{"compound": "Al3SiO5N", "space_group": "P1", "method": "AFQMC on the volume (against r²SCAN)", "correction by AFQMC to the volume [%]": 0.6}